DFT results

Task: estimate the HSE06 hybrid DFT result for Ce2SeS [R-3m].
Answer: calculated energy gap 0.00 eV

Q: What does HSE06 hybrid DFT give for MgZn2Hg2Se2Te3 [P1]?
A: The calculated energy gap is 1.23 eV.

Task: estimate the HSE06 hybrid DFT result for a (100)-oriented Cd2ZnS2Te surface [Imm2] (film thickness 8.3 Å).
Answer: calculated energy gap 2.31 eV

Q: What does r2SCAN+U give for the lead hafnium vanadium oxide PbHfV2O8 [P-1]?
A: The calculated energy gap is 2.29 eV.

Q: What does r2SCAN+rVV10 give for the silver copper tantalum sulfide Ag2CuTaS4 [Pmn21]?
A: The calculated energy gap is 1.43 eV.

Task: estimate the optB88-vdW result for the Pd-In compound Pd5In [P-62m].
Answer: calculated energy gap 0.00 eV

Q: What does HSE06 hybrid DFT give for the lithium europium antimonide LiEuSb [Pnma]?
A: The calculated energy gap is 0.25 eV.

Q: What does r2SCAN+rVV10 give for RbSrBr2Cl [Cmcm]?
A: The calculated energy gap is 5.22 eV.

Q: What does PBE0 give for the scandium indium aluminum nitride ScInAl2N4 [Cm]?
A: The calculated energy gap is 4.16 eV.

Q: What does HSE06 hybrid DFT give for Y6CSe5 [C2/m]?
A: The calculated energy gap is 0.00 eV.

Q: What does HSE06 hybrid DFT give for the Ta-Nb-Mo compound TaNbMo2 [Pmmm]?
A: The calculated energy gap is 0.00 eV.

Task: estimate the HSE06 hybrid DFT result for C9H6FNO3S [P-1].
Answer: calculated energy gap 4.00 eV

Q: What does r2SCAN meta-GGA give for a (110)-oriented slab of Co-Pt-Ni-Al compound Co2Pt2NiAl (approximately 8 Å thick)?
A: The calculated energy gap is 0.00 eV.

Task: estimate the r2SCAN+rVV10 result for the francium sodium gadolinium bromide Fr2NaGdBr6 [Fm-3m].
Answer: calculated energy gap 3.59 eV

Q: What does an optimally tuned hybrid with spin-orbit coupling give for zinc-blende magnesium selenide [F-43m]?
A: The calculated energy gap is 4.62 eV.
In experiments on it, the band gap is 4.0 eV (zincblende).

Task: estimate the HSE06 hybrid DFT result for the Ni-Pt-Co compound NiPt2Co [P4/mmm].
Answer: calculated energy gap 0.00 eV